Calculated properties

- Cu2AuInTiSe4 (P-42m): PET-OMat-S (machine-learned potential) elastic constant C11 58.02 GPa, elastic constant C12 29.22 GPa, elastic constant C13 32.09 GPa, elastic constant C33 63.70 GPa, elastic constant C44 0.21 GPa
- sodium (Na) (Im3̄m, No. 229): LAK elastic constant C11 8.7 GPa [measured: C11 = 7.69 GPa (bcc, single crystal, 299 K, adiabatic)]